Simulation summary

Q: What does r2SCAN+rVV10 give for Ge$_{40}$Te$_{21}$Se$_{18}$S$_{21}$ glass (at.%) (remark: a learned potential made the glass)?
A: The phonon contribution to the entropy at 300 K is 4.69 k_B per atom and the zero-point energy is 29.3 meV per atom.

Q: What does r2SCAN give for Ba$_{14}$SrCa [P4/mmm, No. 123]?
A: The E$_{coh}$ is 2.04 eV/atom, the density of states at the Fermi level is 0.88 per eV per atom, the bare linear specific-heat coefficient γ$_{b}$ is 33.1 mJ/(mol K²) and the mass per unit volume is 3.26 g/cm3.

Q: What does r2SCAN, harmonic, at constant volume give for CsBaP [Pnma, No. 62] (element: Ba)?
A: The harmonic heat capacity C$_{V}$ at 298 K (r2SCAN) is 72.9 J/(mol K).

Task: estimate the r2SCAN result for Ni9Ga2Ge [P4/mmm].
Answer: energy above the convex hull 0.0 meV per atom, E$_{coh}$ 4.55 eV/atom, density of states at the Fermi level 0.55 per eV per atom, bare linear specific-heat coefficient γ$_{b}$ 15.7 mJ/(mol K²) and mass per unit volume 9.26 g/cm3